Calculated properties

Compound; Theory; Valence offset (film less substrate) [eV]; Conduction offset (film less substrate) [eV]
orthorhombic In₄Te₃(010)/tetragonal KN₃(001); r²SCAN+rVV10 with HSE06 band edges; 2.36; -2.70